Simulation summary

LDA (VWN) gives CdAgBi (space group P63mc) a D(E) averaged from about 0.2 eV below to about 0.2 eV above EF of 0.395 states/eV per atom. r²SCAN gives ZnPd₃Sc₂Si₄ (space group P-4m2) (fixed Y₂Pd₃ZnSi₄ cell) a D(E) averaged from about 0.2 eV below to about 0.2 eV above EF of 0.328 states/eV per atom.